{"formula": "cubic Ra2PbTeO6", "sg": "Fm-3m, #225", "xc": "DFT-PBEsol", "unit cell volume (40 atoms) [Å³]": 660.8}
{"formula": "hexagonal LiSnN", "sg": "P63mc, #186", "xc": "DFT-r2SCAN", "unit cell volume [Å³]": 90.80, "number of formula units Z": 2}